Simulation summary

compound  space group  measured  method  remark  result
clathrate-I Ba₄Cu₃Ge₂₀  -  Debye temperature 306 K (clathrate, calorimetric, heat capacity)  LDA  -  longitudinal velocity of sound 4.20 km s⁻¹; transverse acoustic velocity 2.20 km s⁻¹; Debye temperature 262 K
rocksalt lead telluride  -  longitudinal speed of sound 2900 m/s (NaCl type), transverse speed of sound 1600 m/s (NaCl type), Debye temperature 127 K (NaCl type, 298 K, diffraction, X-ray Debye-Waller factors)  vdW-DF3-opt2  -  longitudinal velocity of sound 3.09 km s⁻¹; transverse acoustic velocity 1.79 km s⁻¹; Debye temperature 172 K
YCo3B2  P6/mmm  Debye temperature 573 K (calorimetric, specific heat)  LDA  -  longitudinal velocity of sound 7.43 km s⁻¹; transverse acoustic velocity 4.24 km s⁻¹; Debye temperature 645 K
rocksalt vanadium monoxide  Fm3̄m  Debye temperature 614 K  vdW-DF3-opt2  -  longitudinal velocity of sound 7.61 km s⁻¹; transverse acoustic velocity 4.22 km s⁻¹; Debye temperature 636 K
monoclinic copper germanium sulfide  -  longitudinal speed of sound 5.66 km/s (298 K, ultrasonic), Debye temperature 254 K (300 K)  r2SCAN+D4  -  longitudinal velocity of sound 5.45 km s⁻¹; transverse acoustic velocity 2.86 km s⁻¹; Debye temperature 360 K
LaTi2Al20  Fd-3m  -  r2SCAN  -  longitudinal velocity of sound 7.50 km s⁻¹; Debye temperature 583 K
amorphous SiBON (29.3 at.% Si, 7.8 at.% B, 47.8 at.% O and 15.1 at.% N)  -  -  r2SCAN+rVV10  a learned potential made the glass; the cells have voids  longitudinal sound velocity v_l 6.51 km s⁻¹; S-wave velocity 3.76 km s⁻¹
amorphous Si52B36Sr12 oxide  -  -  r2SCAN+rVV10  a learned potential made the glass  longitudinal sound velocity v_l 4.76 km s⁻¹; S-wave velocity 2.79 km s⁻¹
amorphous SiBON (23.9 at.% Si, 15.3 at.% B, 41.4 at.% O and 19.5 at.% N)  -  -  r2SCAN+rVV10  a learned potential made the glass  longitudinal sound velocity v_l 6.87 km s⁻¹; S-wave velocity 3.93 km s⁻¹
amorphous SiBON (30.1 at.% Si, 7.5 at.% B, 44.3 at.% O and 18.1 at.% N)  -  -  r2SCAN+rVV10  a learned potential made the glass  longitudinal sound velocity v_l 6.88 km s⁻¹; S-wave velocity 4.01 km s⁻¹
Pd2Si  P-62m  Debye temperature 337 K (calorimetric, low-temperature specific heat)  SCAN  -  longitudinal velocity of sound 5.37 km s⁻¹; transverse acoustic velocity 2.36 km s⁻¹; Debye temperature 320 K